DFT results

1. ZnGeAsP [R3m, no. 160]: DFT-r2SCAN shear elastic modulus 42.4 GPa, E 106 GPa, Poisson's ratio 0.25, density 4.73 g/cm3, bulk modulus under hydrostatic loading 69.2 GPa, universal anisotropy index A^U 0.48
2. MgRhTeO₆ [P-31c, no. 163]: DFT-r2SCAN principal EFG component V_zz at the Te site 5.69 ×10²¹ V/m², (V_xx − V_yy)/V_zz at the Te site 0.00, principal EFG component V_zz at the O site -11.1 ×10²¹ V/m², (V_xx − V_yy)/V_zz at the O site 0.59, unsigned quadrupole coupling constant (QCC) of O 6.86 MHz, maximum oxygen nuclear quadrupole resonance (NQR) frequency 1.94 MHz
3. FeRu₄CoAl₆ [Amm2, no. 38]: DFT-r2SCAN (remark: not the ground state) density 7.307 g/cm3, mean nearest-neighbor separation 2.514 angstrom, lattice parameter a 5.958 angstrom, lattice parameter b 4.140 angstrom, lattice parameter c 12.55 angstrom, mean nearest-neighbour (NN) distance of iron for a coordination number of 8 2.618 angstrom
4. Cu₃AuGe [Cmcm, no. 63]: DFT-r2SCAN ρλ figure of merit along the worst transport axis 12.6 ×10⁻¹⁶ Ω m²